Calculated properties

According to DFT (PBEsol), GaNa2I3 (space group C2/m) (chemically ordered, C2/m) (remark: doubtful) has a harmonic mean of the directional hole effective masses of 1.310 m_0.
At the r2SCAN+SOC level, Pb3MgSe3Te (space group R3m) shows a harmonic mean of the directional hole effective masses of 0.759 m_0.
According to DFT-LDA, Al2InAs3 (space group Imm2) has a harmonic mean of the directional hole effective masses of 0.173 m_0.
According to TASK, ZnPdLa2O6 (space group R-3) has a harmonic mean of the directional hole effective masses of 2.357 m_0.